First-principles data

## Si2C5 (Pna21, no. 33)
DFT (PBEsol) results
highest longitudinal piezoelectric stress constant: 0.80 C m⁻²
maximum longitudinal piezoelectric strain coefficient: 25.8 pC/N
piezoelectric voltage coefficient g33 along the direction of its maximum: 221.6 mV m/N
highest piezoelectric charge constant in shear: 57.8 pC/N
maximum electromechanical coupling coefficient k_t²: 15.4 %
lowest eigenvalue of the piezoelectric strain tensor d_3jk (field along polar axis 3): 3.2 pC/N